DFT results

At the PBEsol, harmonic level, CsCl-type ScRh shows a ratio of upper to lower edge frequency of the lowest phonon band gap (PBEsol, 1 if no gap) of 1, a zero-point vibrational energy calculated with PBEsol of 33.1 meV/atom and a S<sub>vib</sub> (298 K, PBEsol) of 62.2 J/(mol K).
According to PBEsol, harmonic, SnO2 (space group C2/m) has a ratio of upper to lower edge frequency of the lowest phonon band gap (PBEsol, 1 if no gap) of 1.18, a zero-point vibrational energy calculated with PBEsol of 68.2 meV/atom and a S<sub>vib</sub> (298 K, PBEsol) of 55.8 J/(mol K). In experiments on SnO2 (P42/mnm), the standard entropy is 49 J/(mol K) (298 K).
At the PBEsol, harmonic level, Na<sub>2</sub>AgBr<sub>3</sub> (space group P-3m1, No. 164) shows a ratio of upper to lower edge frequency of the lowest phonon band gap (PBEsol, 1 if no gap) of 1, a zero-point vibrational energy calculated with PBEsol of 18.4 meV/atom and a S<sub>vib</sub> (298 K, PBEsol) of 279.0 J/(mol K).
According to PBEsol, harmonic, HfTiH<sub>3</sub> (space group Cmme, No. 67) (element: H) has a ratio of upper to lower edge frequency of the lowest phonon band gap (PBEsol, 1 if no gap) of 3.74, a zero-point vibrational energy calculated with PBEsol of 153.3 meV/atom, a S<sub>vib</sub> (298 K, PBEsol) of 71.0 J/(mol K), a mean vibration frequency ⟨ω⟩ of hydrogen atoms with the PBEsol functional of 1262 cm-1, a hydrogen mean force constant ⟨F⟩ calculated with PBEsol of 95 N/m and a single-axis r.m.s. vibration amplitude of hydrogen at 0 K calculated with the PBEsol functional of 0.1178 angstrom.
At the PBEsol, harmonic level, Li<sub>7</sub>Si<sub>2</sub> (space group P-3m1, No. 164) shows a ratio of upper to lower edge frequency of the lowest phonon band gap (PBEsol, 1 if no gap) of 1, a zero-point vibrational energy calculated with PBEsol of 53.9 meV/atom, a S<sub>vib</sub> (298 K, PBEsol) of 189.0 J/(mol K) and a PBEsol harmonic phonon heat capacity C<sub>V</sub> at 298 K of 188.1 J/(mol K).
According to PBEsol, harmonic, TiNb<sub>3</sub> (space group Cmcm, No. 63) has a ratio of upper to lower edge frequency of the lowest phonon band gap (PBEsol, 1 if no gap) of 1, a zero-point vibrational energy calculated with PBEsol of 27.6 meV/atom, a S<sub>vib</sub> (298 K, PBEsol) of 141.6 J/(mol K) and a PBEsol harmonic phonon heat capacity C<sub>V</sub> at 298 K of 95.2 J/(mol K).
According to PBEsol, harmonic, KCdP (space group P6<sub>3</sub>/mmc, No. 194) (element: K) has a ratio of upper to lower edge frequency of the lowest phonon band gap (PBEsol, 1 if no gap) of 1.65, a zero-point vibrational energy calculated with PBEsol of 26.1 meV/atom, a S<sub>vib</sub> (298 K, PBEsol) of 120.0 J/(mol K), a PBEsol harmonic phonon heat capacity C<sub>V</sub> at 298 K of 71.1 J/(mol K), a mean vibration frequency ⟨ω⟩ of potassium atoms with the PBEsol functional of 105 cm-1 and a single-axis r.m.s. vibration amplitude of potassium at 298 K calculated with the PBEsol functional of 0.149 angstrom.
According to PBEsol, harmonic, RbNbBrCl<sub>5</sub> (space group P1, No. 1) (element: Rb) has a ratio of upper to lower edge frequency of the lowest phonon band gap (PBEsol, 1 if no gap) of 1.48, a zero-point vibrational energy calculated with PBEsol of 26.2 meV/atom, a S<sub>vib</sub> (298 K, PBEsol) of 353.6 J/(mol K), a PBEsol harmonic phonon heat capacity C<sub>V</sub> at 298 K of 188.0 J/(mol K) and a mean vibration frequency ⟨ω⟩ of rubidium atoms with the PBEsol functional of 41 cm-1.
At the PBEsol, harmonic level, K<sub>4</sub>Au<sub>2</sub>O (space group I4/mmm, No. 139) (element: K) shows a ratio of upper to lower edge frequency of the lowest phonon band gap (PBEsol, 1 if no gap) of 1.23, a zero-point vibrational energy calculated with PBEsol of 19.6 meV/atom, a S<sub>vib</sub> (298 K, PBEsol) of 348.6 J/(mol K), a PBEsol harmonic phonon heat capacity C<sub>V</sub> at 298 K of 168.7 J/(mol K), a mean vibration frequency ⟨ω⟩ of potassium atoms with the PBEsol functional of 103 cm-1 and a single-axis r.m.s. vibration amplitude of potassium at 298 K calculated with the PBEsol functional of 0.203 angstrom.
According to PBEsol, harmonic, Cs2LiAlCl6 (space group Fm-3m) has a ratio of upper to lower edge frequency of the lowest phonon band gap (PBEsol, 1 if no gap) of 1.24, a zero-point vibrational energy calculated with PBEsol of 27.1 meV/atom, a S<sub>vib</sub> (298 K, PBEsol) of 387 J/(mol K) and a PBEsol harmonic phonon heat capacity C<sub>V</sub> at 298 K of 237 J/(mol K).
According to PBEsol, harmonic, NbSb (space group P6<sub>3</sub>/mmc, No. 194) (element: Sb) has a ratio of upper to lower edge frequency of the lowest phonon band gap (PBEsol, 1 if no gap) of 1, a zero-point vibrational energy calculated with PBEsol of 30.4 meV/atom, a S<sub>vib</sub> (298 K, PBEsol) of 65.8 J/(mol K), a PBEsol harmonic phonon heat capacity C<sub>V</sub> at 298 K of 47.2 J/(mol K), a mean vibration frequency ⟨ω⟩ of antimony atoms with the PBEsol functional of 156 cm-1 and a single-axis r.m.s. vibration amplitude of antimony at 298 K calculated with the PBEsol functional of 0.062 angstrom.
According to PBEsol, harmonic, AlB2-type lutetium diboride (LuB2) has a ratio of upper to lower edge frequency of the lowest phonon band gap (PBEsol, 1 if no gap) of 1.93, a zero-point vibrational energy calculated with PBEsol of 78.2 meV/atom, a S<sub>vib</sub> (298 K, PBEsol) of 49.8 J/(mol K) and a PBEsol harmonic phonon heat capacity C<sub>V</sub> at 298 K of 52.2 J/(mol K).
At the harmonic phonons (PBEsol, with r2SCAN's Born charges) level, BaAg4PbS4 (space group P-3m1) (element: Ag) shows a ratio of upper to lower edge frequency of the lowest phonon band gap (PBEsol, 1 if no gap) of 1, a zero-point vibrational energy calculated with PBEsol of 22.8 meV/atom, a S<sub>vib</sub> (298 K, PBEsol) of 439 J/(mol K), a PBEsol harmonic phonon heat capacity C<sub>V</sub> at 298 K of 240 J/(mol K), a mean vibration frequency ⟨ω⟩ of silver atoms with the PBEsol functional of 66 cm-1 and a silver mean force constant ⟨F⟩ calculated with PBEsol of 35 N/m.
At the PBEsol, harmonic level, Sc<sub>2</sub>HfZrN<sub>4</sub> (space group P4/mmm, No. 123) shows a ratio of upper to lower edge frequency of the lowest phonon band gap (PBEsol, 1 if no gap) of 1.1, a zero-point vibrational energy calculated with PBEsol of 67.5 meV/atom, a S<sub>vib</sub> (298 K, PBEsol) of 136.0 J/(mol K) and a PBEsol harmonic phonon heat capacity C<sub>V</sub> at 298 K of 152.0 J/(mol K).
At the PBEsol, harmonic level, KZnAs (space group P6<sub>3</sub>/mmc, No. 194) (element: K) shows a ratio of upper to lower edge frequency of the lowest phonon band gap (PBEsol, 1 if no gap) of 1, a zero-point vibrational energy calculated with PBEsol of 24.5 meV/atom, a S<sub>vib</sub> (298 K, PBEsol) of 118.8 J/(mol K), a mean vibration frequency ⟨ω⟩ of potassium atoms with the PBEsol functional of 108 cm-1, a potassium mean force constant ⟨F⟩ calculated with PBEsol of 28 N/m and a single-axis r.m.s. vibration amplitude of potassium at 0 K calculated with the PBEsol functional of 0.0651 angstrom.
At the PBEsol, harmonic level, CsHoCdTe<sub>3</sub> (space group Cmcm, No. 63) (element: Cs) shows a ratio of upper to lower edge frequency of the lowest phonon band gap (PBEsol, 1 if no gap) of 1, a zero-point vibrational energy calculated with PBEsol of 16.0 meV/atom, a S<sub>vib</sub> (298 K, PBEsol) of 302.4 J/(mol K), a mean vibration frequency ⟨ω⟩ of cesium atoms with the PBEsol functional of 48 cm-1, a cesium mean force constant ⟨F⟩ calculated with PBEsol of 20 N/m and a single-axis r.m.s. vibration amplitude of cesium at 0 K calculated with the PBEsol functional of 0.0537 angstrom.
According to PBEsol, harmonic, CaLu<sub>2</sub>O<sub>2</sub>F<sub>4</sub> (space group P-3m1, No. 164) has a ratio of upper to lower edge frequency of the lowest phonon band gap (PBEsol, 1 if no gap) of 1, a zero-point vibrational energy calculated with PBEsol of 51.4 meV/atom, a S<sub>vib</sub> (298 K, PBEsol) of 211.5 J/(mol K) and a PBEsol harmonic phonon heat capacity C<sub>V</sub> at 298 K of 189.9 J/(mol K).
According to PBEsol, harmonic, CaBiO2Br (space group I4mm) has a ratio of upper to lower edge frequency of the lowest phonon band gap (PBEsol, 1 if no gap) of 1.2, a zero-point vibrational energy calculated with PBEsol of 43.6 meV/atom, a S<sub>vib</sub> (298 K, PBEsol) of 153.5 J/(mol K) and a PBEsol harmonic phonon heat capacity C<sub>V</sub> at 298 K of 108.5 J/(mol K).
According to harmonic phonons (PBEsol, with r2SCAN's Born charges), CaMg<sub>3</sub>Se<sub>4</sub> (space group P3m1, No. 156) has a ratio of upper to lower edge frequency of the lowest phonon band gap (PBEsol, 1 if no gap) of 1.2, a zero-point vibrational energy calculated with PBEsol of 32.1 meV/atom, a S<sub>vib</sub> (298 K, PBEsol) of 280.0 J/(mol K) and a PBEsol harmonic phonon heat capacity C<sub>V</sub> at 298 K of 185.6 J/(mol K).
According to PBEsol, harmonic, NbBe<sub>2</sub>B<sub>2</sub> (space group I4/mmm, No. 139) has a ratio of upper to lower edge frequency of the lowest phonon band gap (PBEsol, 1 if no gap) of 1.56, a zero-point vibrational energy calculated with PBEsol of 90.7 meV/atom and a S<sub>vib</sub> (298 K, PBEsol) of 56.5 J/(mol K).
At the PBEsol, harmonic level, RhIrAl2 (space group Fm-3m) shows a ratio of upper to lower edge frequency of the lowest phonon band gap (PBEsol, 1 if no gap) of 1.32, a zero-point vibrational energy calculated with PBEsol of 43.1 meV/atom and a S<sub>vib</sub> (298 K, PBEsol) of 104.4 J/(mol K).
At the PBEsol, harmonic level, YThS<sub>2</sub> (space group R-3m, No. 166) shows a ratio of upper to lower edge frequency of the lowest phonon band gap (PBEsol, 1 if no gap) of 2.02, a zero-point vibrational energy calculated with PBEsol of 36.7 meV/atom, a S<sub>vib</sub> (298 K, PBEsol) of 124.8 J/(mol K) and a PBEsol harmonic phonon heat capacity C<sub>V</sub> at 298 K of 91.2 J/(mol K).
According to PBEsol, harmonic, Be<sub>2</sub>As<sub>2</sub>O<sub>7</sub> (space group Pm, No. 6) has a ratio of upper to lower edge frequency of the lowest phonon band gap (PBEsol, 1 if no gap) of 1.03, a zero-point vibrational energy calculated with PBEsol of 90.9 meV/atom and a S<sub>vib</sub> (298 K, PBEsol) of 150 J/(mol K).
At the PBEsol, harmonic level, Li<sub>4</sub>BiS<sub>2</sub>Cl<sub>3</sub> (space group R-3m, No. 166) shows a ratio of upper to lower edge frequency of the lowest phonon band gap (PBEsol, 1 if no gap) of 1, a zero-point vibrational energy calculated with PBEsol of 31.7 meV/atom, a S<sub>vib</sub> (298 K, PBEsol) of 331 J/(mol K) and a PBEsol harmonic phonon heat capacity C<sub>V</sub> at 298 K of 234 J/(mol K).
According to PBEsol, harmonic, NbBeB (space group P-6m2, No. 187) has a ratio of upper to lower edge frequency of the lowest phonon band gap (PBEsol, 1 if no gap) of 1.46, a zero-point vibrational energy calculated with PBEsol of 91.2 meV/atom, a S<sub>vib</sub> (298 K, PBEsol) of 36.6 J/(mol K) and a PBEsol harmonic phonon heat capacity C<sub>V</sub> at 298 K of 47.7 J/(mol K).
At the PBEsol, harmonic level, ZrBeB (space group P-6m2, No. 187) shows a ratio of upper to lower edge frequency of the lowest phonon band gap (PBEsol, 1 if no gap) of 1.27, a zero-point vibrational energy calculated with PBEsol of 77.2 meV/atom, a S<sub>vib</sub> (298 K, PBEsol) of 45.3 J/(mol K) and a PBEsol harmonic phonon heat capacity C<sub>V</sub> at 298 K of 53.1 J/(mol K).
According to PBEsol, harmonic, Ti<sub>7</sub>Ni<sub>16</sub>Si<sub>6</sub> (space group Fm-3m, No. 225) (element: Ni) has a ratio of upper to lower edge frequency of the lowest phonon band gap (PBEsol, 1 if no gap) of 1.05, a zero-point vibrational energy calculated with PBEsol of 44.1 meV/atom, a S<sub>vib</sub> (298 K, PBEsol) of 725 J/(mol K), a PBEsol harmonic phonon heat capacity C<sub>V</sub> at 298 K of 641 J/(mol K), a mean vibration frequency ⟨ω⟩ of nickel atoms with the PBEsol functional of 210 cm-1 and a single-axis r.m.s. vibration amplitude of nickel at 298 K calculated with the PBEsol functional of 0.067 angstrom.
According to PBEsol, harmonic, L12 yttrium trialuminide (YAl3) (space group Pm-3m, No. 221) (element: Al) has a ratio of upper to lower edge frequency of the lowest phonon band gap (PBEsol, 1 if no gap) of 1.08, a zero-point vibrational energy calculated with PBEsol of 39.6 meV/atom, a S<sub>vib</sub> (298 K, PBEsol) of 106.8 J/(mol K), a mean vibration frequency ⟨ω⟩ of aluminum atoms with the PBEsol functional of 224 cm-1, an aluminum mean force constant ⟨F⟩ calculated with PBEsol of 85 N/m and a single-axis r.m.s. vibration amplitude of aluminum at 0 K calculated with the PBEsol functional of 0.0554 angstrom.
According to PBEsol, harmonic, Zr6NiAl2 (space group P-62m) has a ratio of upper to lower edge frequency of the lowest phonon band gap (PBEsol, 1 if no gap) of 1.06, a zero-point vibrational energy calculated with PBEsol of 30.9 meV/atom, a S<sub>vib</sub> (298 K, PBEsol) of 304.2 J/(mol K) and a PBEsol harmonic phonon heat capacity C<sub>V</sub> at 298 K of 211.5 J/(mol K).
According to PBEsol, harmonic, ZnNiF<sub>6</sub> (space group P312, No. 149) has a ratio of upper to lower edge frequency of the lowest phonon band gap (PBEsol, 1 if no gap) of 1.27, a zero-point vibrational energy calculated with PBEsol of 58.3 meV/atom, a S<sub>vib</sub> (298 K, PBEsol) of 171.2 J/(mol K) and a PBEsol harmonic phonon heat capacity C<sub>V</sub> at 298 K of 161.6 J/(mol K).
At the PBEsol, harmonic level, SrMgBiH (space group R-3m, No. 166) (element: Sr) shows a ratio of upper to lower edge frequency of the lowest phonon band gap (PBEsol, 1 if no gap) of 1.09, a zero-point vibrational energy calculated with PBEsol of 50.7 meV/atom, a S<sub>vib</sub> (298 K, PBEsol) of 134.8 J/(mol K), a mean vibration frequency ⟨ω⟩ of strontium atoms with the PBEsol functional of 90 cm-1, a strontium mean force constant ⟨F⟩ calculated with PBEsol of 49 N/m and a single-axis r.m.s. vibration amplitude of strontium at 0 K calculated with the PBEsol functional of 0.0506 angstrom.
According to PBEsol, harmonic, Be<sub>3</sub>(BO<sub>3</sub>)F<sub>3</sub> (space group Cmc2<sub>1</sub>, No. 36) has a ratio of upper to lower edge frequency of the lowest phonon band gap (PBEsol, 1 if no gap) of 1.03, a zero-point vibrational energy calculated with PBEsol of 106.1 meV/atom, a S<sub>vib</sub> (298 K, PBEsol) of 128 J/(mol K) and a PBEsol harmonic phonon heat capacity C<sub>V</sub> at 298 K of 144 J/(mol K).